Calculated properties

Ag2CdGeTe4 in I-42m
functional: r2SCAN+rVV10
Pugh's ductility index (B/G): 3.44
longitudinal elastic wave velocity (vl): 3.27 km s⁻¹
S-wave velocity VS: 1.50 km s⁻¹
average acoustic velocity: 1.69 km s⁻¹
Debye temperature: 159 K
theoretical minimum κL: 0.35 W m-1 K-1

Ti4Rh2N in Fd-3m
functional: r²SCAN
electric field gradient Vzz at Rh: 0.38 ×10²¹ V/m²
rhodium electric field gradient (EFG) asymmetry parameter: 0.00
electric field gradient Vzz at N: 0.42 ×10²¹ V/m²
nitrogen electric field gradient (EFG) asymmetry parameter: 0.00
magnitude of the N quadrupole coupling constant: 0.207 MHz
highest NQR transition frequency for N: 0.156 MHz

CH4LiN3 in P21/c
functional: HSE
calculated Eg^dir: 5.94 eV
calculated band gap in the presence of spin-orbit coupling: 5.82 eV

CdAsP in P3m1
functional: r²SCAN
formation energy from the elements: 0.15 eV atom⁻¹

Sr5SiSb2 in Pnma
functional: r2SCAN+rVV10
dNN(Sr–Si): 3.07 Å
dNN(Sr–Sb): 3.41 Å

Sc4Co2Cd2In3 in P2/m
functional: r²SCAN
formation energy from the elements: -0.36 eV atom⁻¹

BiFeO(AsO4) in P-1
functional: r2SCAN+U
me*: 1.20 m_0

Li2CoGeS4 in Pc
functional: HSE
calculated largest spacing between adjacent energy levels near the Fermi level: 2.993 eV
calculated energy gap between occupied and unoccupied states: 2.993 eV
largest local spin magnetic moment μ_spin: 2.585 μ_B

ZnF2(110) (P4_2/mnm)/CdGeAs2(101) (I-42d) stack
functional: r2SCAN+rVV10 with HSE06 band edges
valence band offset ΔEv (positive if lower in CdGeAs2): -4.93 eV
conduction band offset ΔEc (positive if lower in CdGeAs2): 0.768 eV

V3Zn2 in I4/mmm
functional: r²SCAN
density: 6.87 g cm⁻³
energy relative to competing phases: -11 meV per atom
energy of cohesion: 3.48 eV atom⁻¹
D(EF): 0.64 per eV per atom

AcOBr in P4/nmm, holes
functional: r2SCAN + SOC
Seebeck coefficient at 600 K and a carrier concentration of 1e+18 cm⁻³: 675 μV K⁻¹
Seebeck coefficient at 600 K and a carrier concentration of 1e+19 cm⁻³: 478 μV K⁻¹
Seebeck coefficient at 600 K and a carrier concentration of 1e+20 cm⁻³: 294 μV K⁻¹
Seebeck coefficient at 600 K and a carrier concentration of 1e+21 cm⁻³: 153 μV K⁻¹

KNa13LaTcSi4O20 in P1
functional: r²SCAN
net magnetic moment μ: 0.00 μ_B/atom

GaVO4 in Cmcm, interstitial H
functional: r2SCAN with HSE06 band edges
ε(+1/0) − Ev: 3.30 eV
Ec − ε(+1/0): 1.46 eV

alpha-SnO in P4/nmm
functional: HSE
calculated Eg^dir: 2.58 eV
calculated band gap in the presence of spin-orbit coupling: 0.27 eV
measured: smallest direct gap 2.27 eV, band gap 0.7 eV (indirect, optical absorption)

SiO2(100) (I-42d)/InS(010) (Pnnm) stack
functional: r2SCAN+rVV10 with HSE06 band edges
valence band offset ΔEv (positive if lower in InS): -3.35 eV
conduction band offset ΔEc (positive if lower in InS): 2.59 eV

Ca3Hf5C5O3 in P4/mmm
functional: r²SCAN
formation energy from the elements: -1.81 eV atom⁻¹

CaAg2SnSe4 in I-42m, using the CaAg2SnS4 cell parameters
functional: HSE
me*: 0.21 m_0

Rb2Hg3S4 in Ibam, S vacancy, under the most favorable growth conditions for the defect
functional: r2SCAN+rVV10 with HSE06 band edges
formation energy ΔEf with the Fermi level at the center of the bandgap: 0.55 eV

SrMg9Zn3 in C2/m
functional: r²SCAN
absorption cross section per particle volume (C_abs/V) for a small sphere immersed in water, 400 to 700 nm: 9.6 μm²/μm³
absorption cross section per particle volume (C_abs/V) for a small sphere immersed in water, 700 to 1350 nm: 2.3 μm²/μm³

La2Mg4RuIr in Amm2
functional: r²SCAN
interband ε2 at 0.5 eV: 73
interband ε2 at 0.75 eV: 37
interband ε2 at 1 eV: 26
interband ε2 at 1.25 eV: 23
interband ε2 at 1.5 eV: 21
interband ε2 at 2 eV: 17

CsRb2TlAt4 in R-3m
functional: HSE
calculated Eg^dir: 3.74 eV

AlB2-type TiB2
functional: r²SCAN
root-mean-square displacement of Ti along one axis at 0 K: 0.034 Å
root-mean-square displacement of B along one axis at 0 K: 0.050 Å

Al3O3N in R-3m
functional: HSE
cell volume per atom: 9.0 Å³ per atom

Hf2ZrN4 in Cmcm
functional: r2SCAN shifted to the HSE06 gap
calculated absorption onset relative to the band gap: 0.81 eV
direct optical absorption onset E_onset at 10 μm⁻¹: 1.93 eV
direct absorption coefficient at 589 nm: 19 per μm
η_max of an ideal 0.5 μm thick solar cell (direct transitions only): 12.9 %